Calculations on Hf_{Al}-V_{Al} in theta-Al2O3 with r²SCAN (remark: v_Al(-3) may not be converged) yield a pair binding energy (positive = bound) for Hf_{Al}^{1+} + V_{Al}^{3-} -> (Hf_{Al}-V_{Al})^{2-} of 1.66 eV.
Calculations on Ti on Si's site next to interstitial C in 4H-SiC (P63mc) with r²SCAN yield a pair binding energy (positive = bound) for Ti_{Si}^{0} + C_{i}^{2+} -> (Ti_{Si}-C_{i})^{2+} of 0.89 eV, a pair binding energy (positive = bound) for Ti_{Si}^{0} + C_{i}^{0} -> (Ti_{Si}-C_{i})^{0} of 1.33 eV, a pair binding energy (positive = bound) for Ti_{Si}^{0} + C_{i}^{1-} -> (Ti_{Si}-C_{i})^{1-} of 1.67 eV and a pair binding energy (positive = bound) for Ti_{Si}^{0} + C_{i}^{2-} -> (Ti_{Si}-C_{i})^{2-} of 1.75 eV.